DFT results

Q: What does SevenNet-0 (machine-learned potential) give for CsLiZrF6 (space group P312)?
A: The softest optical mode frequency at q = 0 (negative if unstable) is 48.71 cm⁻¹.

Task: estimate the r2SCAN result for PrGeSi (space group Imma, No. 74).
Answer: width of the photon-energy range with hyperbolic dispersion 0.00 eV and interband ε$_2$ averaged over 800–2500 nm 43